First-principles data

HfZrVTe6 (Cm) | rVV10 | volume of the unit cell: 537.8 Å³ | number of atoms in the cell: 18 | volume per atom: 29.88 Å³
Mo6SnPb (Pm-3, #200) | r2SCAN meta-GGA | volume of the unit cell (Z = 1): 134.9 Å³ | volume per atom: 16.86 Å³